Calculated properties

Compound, Space group, Case, experimental value, Theory, Result
alpha-strontium metatantalate, -, -, band gap 4.4 eV (orthorhombic), HSE06, theoretical direct band gap 4.82 eV; crystallographic density D_x 7.63 g/cm^3; E_compound − E_competing phases -28 meV per atom
SrCaO2, "I41/amd, No. 141", n-type carriers, -, HSE06 with spin–orbit coupling, highest power factor normalised by the relaxation time at 300 K 10 ×10¹⁰ W/(m K² s); highest power factor normalised by the relaxation time at 600 K 31 ×10¹⁰ W/(m K² s); highest power factor normalised by the relaxation time at 900 K 55 ×10¹⁰ W/(m K² s)